Computed values

compound & space group & theory & result \\
\hline
NaCu4Se3 & R-3m & DFT (r2SCAN) & unit cell volume (hexagonal axes, 24 atoms) 435.6 Å³ \\
SrGaO & P4/nmm & DFT (r2SCAN) & unit cell volume 1293 Å³; number of atoms in the cell 72 \\